First-principles data

| formula | symmetry | system | theory | remark | result |
|---|---|---|---|---|---|
| Sc2Ni8AlIn | Immm | - | r2SCAN | - | density of states N(E) averaged over approximately EF ± 0.4 eV 0.705 states/eV per atom; highest Gamma-point phonon wavenumber of the calculated cell 455.4 cm-1; enthalpy of mixing ΔH_mix from the Cmmm end members ScNi4Al and ScNi4In -0.224 meV per atom |
| B4PAs2Sb | R3m | - | r2SCAN | without LO-TO splitting | highest-frequency Γ mode without LO–TO splitting 781 cm-1 |
| Hf2MnIr | P4/mmm | - | r2SCAN | - | average Bader volume of Hf 13.1 Å3; average Bader volume of Mn 16.1 Å3; average Bader volume of Ir 23.7 Å3 |
| Tl2SnAs2O6 | P-3m1 | - | r2SCAN + spin-orbit coupling | - | SOC-induced valence-band spin splitting 0.00 meV; VB spin-splitting coefficient α 0.00 eV Å; conduction band spin-splitting energy 0.00 meV; conduction band spin splitting parameter αc 0.00 eV Å |
| NaAlPH | P3m1 | temperature: 300 | r2SCAN+rVV10 | - | lattice thermal conductivity along [001] at 300 K obtained by solving the BTE with r2SCAN force constants 2.44 W/mK |
| Sr2AgGa | P21/m | - | r2SCAN | - | imaginary dielectric function ε2 (interband only) at 3 eV 6.8; imaginary dielectric function ε2 (interband only) at 5 eV 3.0 |
| CsCu3O2 | P-3m1 | (0001) slab | r2SCAN+U | - | VBM depth below vacuum 2.59 eV |
| Zn3NiO4 | Cm | - | r2SCAN+U | - | shear modulus 38 GPa; Young modulus 104 GPa |
| Pd2In3 | P-3m1 | - | HSEsol | - | volume 19.4 Å3/atom |
| PrCo2In | Pmma | - | r2SCAN | - | net non-4f magnetic moment 3.7 μB per formula unit; magnetization excluding 4f moments 0.55 T; percentage spin polarisation at EF without 4f moments -5 |
| Si | - | Ga_Si-Sb_Si complex | HSE06 | - | defect magnetic moment μ in the q = 0 state 0 μ_B |
| NbRu5CuAl5 | I-4m2 | - | PBEsol | - | ΔEf -0.60 eV/atom |
| Ba2Au4Zn3Al | P-4m2 | - | r2SCAN | - | minimum Au–Al interatomic distance 2.65 Å; minimum Au–Zn interatomic distance 2.65 Å; minimum Ba–Au interatomic distance 3.42 Å |
| ordered Sn0.25Ge0.5Si0.25 | I-42d | electron transport | HSE06 + spin-orbit coupling | - | Seebeck coefficient (1e+18 cm⁻³ doping, 600 K) -594 μV K⁻¹; Seebeck coefficient (1e+19 cm⁻³ doping, 600 K) -397 μV K⁻¹; Seebeck coefficient (1e+20 cm⁻³ doping, 600 K) -212 μV K⁻¹; Seebeck coefficient (1e+21 cm⁻³ doping, 600 K) -82 μV K⁻¹ |
| HfTi2 | P-62m | - | r2SCAN | - | crystallographic density Dx 7.975 g cm⁻³; avg. NN distance rNN 2.919 Å; cell length a 5.275 Å; cell length c 4.739 Å; mean distance d_avg of the 12 nearest atoms from the Ti site 2.993 Å |
| TiRh2Zn | P4/mmm | - | r2SCAN | - | second-order elastic constant C11 295 GPa; second-order elastic constant C12 192 GPa; second-order elastic constant C13 138 GPa; second-order elastic constant C33 320 GPa; second-order elastic constant C44 86.4 GPa; second-order elastic constant C66 112 GPa |
| BaAu2SnSeS3 | P1 | electron transport | r2SCAN + spin-orbit coupling | The undoped crystal's own electrons and holes change the coefficient by 10 μV/K or more up to 10¹⁸ per cm³ at 900 K, and the second set's often at heavier doping and lower temperature too. Those values hang on the gap, and on giving electrons and holes the same relaxation time. r2SCAN usually makes a gap too narrow. HSE06 gives these bands a gap of 1.42 eV | Seebeck coefficient (1e+18 cm⁻³ doping, 600 K) -482 μV K⁻¹; Seebeck coefficient (1e+19 cm⁻³ doping, 600 K) -289 μV K⁻¹; Seebeck coefficient (1e+20 cm⁻³ doping, 600 K) -133 μV K⁻¹; Seebeck coefficient (1e+21 cm⁻³ doping, 600 K) -73 μV K⁻¹ |
| Ca2Bi2Se5 | P-3m1 | Er_Ca center | r2SCAN+rVV10 with HSE06 band edges | 4f levels left out | (0/+) charge transition level above the VBM 1.44 eV; (0/+) charge transition level below the CBM 0.01 eV |
| Ti2VMoC4 | R3m | - | SevenNet-l3i5 (machine-learned potential) | - | lowest optical-branch frequency at the BZ center (negative for an imaginary mode) 49.82 cm-1 |
| rhombohedral Ba3Nb2O8(0001) with a hexagonal InN(10-10) overlayer | - | - | r2SCAN+rVV10 | - | work of separation 0.99 J/m^2; minimum distance across the interface d_min 2.23 Å; interface dipole barrier 3.18 eV |
| LaTi2Ga4 | I4/mmm | (1 0 0) slab, 10.3 Å thick film | r2SCAN+SOC | - | density of states N(E) averaged over approximately EF ± 0.2 eV 1.002 states/eV per atom |
| double perovskite Ca2AlNbO6 | - | - | r2SCAN | - | K/μ 1.71; longitudinal sound velocity vL 8.70 km s⁻¹; shear-wave speed cs 4.99 km s⁻¹; average elastic wave velocity vm 5.54 km s⁻¹; θ_Debye 740 K; minimum lattice thermal conductivity κ_min 2.1 W/mK |
| Mg3TeO6 | R-3 | Cl_O center, 18f site at (0.03, 0.2, 0.4) | HSE06 | - | (0/+) charge transition level above the VBM 4.15 eV; (0/+) charge transition level below the CBM 0.95 eV; (-/0) charge transition level above the VBM 4.25 eV; (-/0) charge transition level below the CBM 0.85 eV |
| Pd5AuBi2 | Pmma | - | RPBE | - | RPBE-calculated carbon adsorption energy ΔE_C* 2.50 eV |